DFT-r2SCAN run on KTlBa2F8 in No. 10 finished: volume = 18.1 Å³ per atom